{"compound": "Al3PtPd2", "space_group": "#123", "method": "PET-OMat-S (machine-learned potential)", "bulk elastic modulus [GPa]": 158}
{"compound": "Mn23Ho6", "space_group": "#225", "method": "r²SCAN", "bulk elastic modulus [GPa]": 69}
{"compound": "VAlO3", "space_group": "#11", "method": "r²SCAN+U", "bulk elastic modulus [GPa]": 137}
{"compound": "Ti4Ru5Al", "space_group": "P4/mmm", "method": "SevenNet-l3i5 (machine-learned potential)", "bulk elastic modulus [GPa]": 252}
{"compound": "Cs2W3O12Te", "space_group": "#173", "method": "PBE+D3", "bulk elastic modulus [GPa]": 53}
{"compound": "VBO4", "space_group": "I-4", "method": "r²SCAN", "bulk elastic modulus [GPa]": 20}
{"compound": "NiY6Sb2", "space_group": "#189", "method": "r²SCAN+rVV10", "bulk elastic modulus [GPa]": 66}
{"compound": "La2ZrRh4Ge3", "space_group": "P-4m2", "method": "r²SCAN", "bulk elastic modulus [GPa]": 136}
{"compound": "SnBaSc2O6", "space_group": "#146", "method": "GGA-PBEsol", "bulk elastic modulus [GPa]": 141}
{"compound": "TmNi2Si2", "space_group": "I4/mmm", "method": "r²SCAN", "bulk elastic modulus [GPa]": 152}
{"compound": "C10H16Cu3N10Zn", "space_group": "#2", "method": "r²SCAN+rVV10", "bulk elastic modulus [GPa]": 21}
{"compound": "MnHfSi", "space_group": "#62", "method": "r²SCAN", "bulk elastic modulus [GPa]": 137}